Calculated properties

We ran r2SCAN on NiPtW₂ [#47] and found that its cell volume is 57.15 Å³ and its number of atoms in the cell is 4.
When Na3CH2Cl3 [Cmme] is calculated with r2SCAN, the cell volume is 1868 Å³ and the number of atoms in the cell is 108.